Formula; Space group; Functional; Remark; Result
Y5Te2; C2/c; r2SCAN; -; "cell volume V (28 atoms) 872.5 Å³; volume per atom 31.16 Å³"
Cd4 S1 Se3; Pmn21; r2SCAN; -; "cell volume V 447.2 Å³; number of formula units Z 2; volume per atom 27.95 Å³"
Ag2 In1 Ni2 Pd1; P3m1; SevenNet-l3i5 (machine-learned potential); -; cell volume V (6 atoms) 94.49 Å³
In2 La1 Pt1; Cmcm; r2SCAN; -; "cell volume V 380.5 Å³; number of atoms in the cell 16"
Pd3Cu3In2; Pmmm; r2SCAN; -; "cell volume V 119.4 Å³; number of atoms in the cell 8"
Ir2 Ru1; Immm; r2SCAN; -; "cell volume V (6 atoms) 83.76 Å³; volume per atom 13.96 Å³"
C1 Ge1 Si2; P3m1; SevenNet-0 (machine-learned potential); doubtful: it relaxed to a cell whose proportions differ from the given one's by over 8%; "cell volume V 59.11 Å³; number of formula units Z 1; volume per atom 14.78 Å³"
Ag1 Au1 Rh1 Zn3; I4/mmm; HSE06; -; cell volume V (Z = 4) 362.2 Å³
LaScCS; R3m; PBEsol; -; "cell volume V (hexagonal axes) 222.2 Å³; number of atoms in the cell 12"
Fe2 Ta1; Fd-3m; r2SCAN; -; cell volume V (24 atoms) 322.1 Å³
SiGe; P3m1; PBE; -; "cell volume V 131.6 Å³; number of formula units Z 3; volume per atom 21.93 Å³"
Au1 Ba1 Ge3; I4mm; PBEsol; -; "cell volume V 220.6 Å³; number of formula units Z 2"
Rh1 Y3; Pnma; r2SCAN; -; "cell volume V 436.2 Å³; number of atoms in the cell 16"
Mn4B6O15; P1; PBE+U; -; "cell volume V 301.8 Å³; number of atoms in the cell 25"
Al4 As1 P3; Amm2; GFN1-xTB (tight binding); -; "cell volume V 342.7 Å³; number of atoms in the cell 16; volume per atom 21.42 Å³"
CrSe2; P-3m1; LDA; -; "cell volume V 54.85 Å³; number of formula units Z 1"
Br1 Cl3 Cs1 Li2 Rb1; Cm; r2SCAN; -; "cell volume V 474.0 Å³; number of atoms in the cell 16"
SrZnIn3; I4mm; r2SCAN; -; "cell volume V 259.1 Å³; number of formula units Z 2"
La3 Yb1; Pm-3m; r2SCAN; -; "cell volume V 145.6 Å³; number of atoms in the cell 4"
B3 C1 Ca1; P4/mbm; r2SCAN; -; "cell volume V 188.8 Å³; number of atoms in the cell 20"
CuAu-ordered CuAlS2; -; LDA; -; cell volume V (Z = 1) 69.96 Å³
B3 Nb2; Cmcm; PBEsol; -; "cell volume V (20 atoms) 198.4 Å³; volume per atom 9.922 Å³"
Be1 Pb1 S2; Pmc21; r2SCAN; -; "cell volume V 187.5 Å³; number of formula units Z 2; volume per atom 23.43 Å³"
IrPtGeSi; Pm; PET-OMAD-S (machine-learned potential); -; cell volume V (8 atoms) 120.6 Å³
Ag1 In1 Pd1 Pt1; Pmmm; optPBE-vdW; -; "cell volume V 69.33 Å³; number of atoms in the cell 4"
Be1 Cu2 I4; I-42m; TM; -; "cell volume V 394.6 Å³; number of formula units Z 2"
Gd2FeIr3Si4; P-4m2; r2SCAN; -; "cell volume V 162.2 Å³; number of atoms in the cell 10"
C1 Ge7 Pb2 Si6; P3m1; PBEsol; -; "cell volume V 349.6 Å³; number of atoms in the cell 16"
Ag1 Na1 Se1; Cmme; r2SCAN; doubtful: it relaxed to a cell whose proportions differ from the given one's by over 8%; cell volume V (12 atoms) 325.7 Å³
TlGaTe2; I4/mcm; SevenNet-l3i5 (machine-learned potential); -; "cell volume V 517.8 Å³; number of formula units Z 4"
Li2 Na1 Nb3 O6; Cm; PBEsol; -; "cell volume V 241.6 Å³; number of atoms in the cell 24"
TaNbO5; Pmc21; PBE; -; "cell volume V 248.5 Å³; number of formula units Z 2"